DFT results

YSnS (P4/nmm) by DFT-r2SCAN -> energy above the convex hull 79 meV atom⁻¹, E_coh 4.92 eV/atom, total density of states (TDOS) at E_F 0.36 per eV per atom, bare electronic specific heat coefficient γ 2.55 mJ/(mol K²), mass per unit volume 5.57 g/cc, ΔH_f (incl. SOC) -1.477 eV/atom